1. CsKNpO4 (space group I4mm): r2SCAN electron mass (in the ab plane) 1.5 m_e
2. tetragonal V2CoNiSi2 (space group P-4m2, No. 115), (001) in-plane biaxial strain of +0.5%: PBEsol (remark: doubtful) magnetic moment 0.1 μB/atom
3. amorphous silicon titanium magnesium oxynitride (Ti/(Si+Ti+Mg) = 0.08, Mg/(Si+Ti+Mg) = 0.07, N/(N+O) = 0.33): r2SCAN (remark: a learned potential made the glass) formation energy -2.228 eV/atom
4. a-Hf0.7Sr0.19Zr0.11O1.81: r2SCAN+rVV10 (remark: a learned potential made the glass; this method failed its lab check; its conductivities tend to be low) Allen-Feldman thermal conductivity (100 K) 0.395 W/(m K), Allen-Feldman thermal conductivity (150 K) 0.530 W/(m K), Allen-Feldman thermal conductivity (200 K) 0.629 W/(m K), Allen-Feldman thermal conductivity (250 K) 0.701 W/(m K), Allen-Feldman thermal conductivity (400 K) 0.815 W/(m K), Allen-Feldman thermal conductivity (500 K) 0.850 W/(m K)
5. amorphous Hf53Ti47 oxide: r2SCAN+rVV10 (remark: a learned potential made the glass; this method failed its lab check; its conductivities tend to be low) Allen-Feldman thermal conductivity at 300 K 0.911 W/(m K), thermal diffusivity at 300 K 0.348 mm²/s
6. monoclinic Sc2FeSnSi (space group C2/m, No. 12): r2SCAN electrons per atom (filled shells, Sc 3d) 1.9, band centre from the Fermi level (filled shells, Sc 3d) -1.87 eV, electrons per atom (filled shells, Fe 3d) 6.9, band centre from the Fermi level (filled shells, Fe 3d) -2.29 eV, electrons per atom (filled shells, Sn 5s) 1.4, band centre from the Fermi level (filled shells, Sn 5s) -7.92 eV
7. orthorhombic Cu2HgSnS4 (space group Pmn2_1, No. 31), 300 K: r2SCAN lattice thermal conductivity (a) 2.2 W/(m K), lattice thermal conductivity (b) 1.7 W/(m K), lattice thermal conductivity (c) 1.9 W/(m K)
8. GeO2 in contact with Ge (111): r2SCAN with HSE06 band edges (remark: a learned potential made the glass; this method missed its lab check) hole barrier 3.33 eV, photoemission threshold 1.46 eV [experiment: the interface of Ge with GeO2: valence band offset = 3.8 eV (Ge's edge is the higher)]
9. (0001) hexagonal Au2In3 surface (space group P6_3/mmc, No. 194), 19.9 Å thick film: r2SCAN+D3(BJ) work function 3.8 eV
10. monoclinic AgCuCrF6 (space group C2/c, No. 15): r2SCAN+U bulk modulus 51 GPa
11. orthorhombic FeOF (space group Pnma, No. 62), 300 K: r2SCAN+U median speed (heat carriers along the worst direction) 2.3 km/s, median lifetime (heat carriers along the worst direction) 5.8 ps
12. tetragonal AcCmV2O8 (space group I-4m2, No. 119): r2SCAN energy above hull 19 meV/atom, cohesive energy 6.49 eV/atom, density 6.37 g/cm³, net moment 7 μB per formula unit, formation energy with spin-orbit coupling -3.204 eV/atom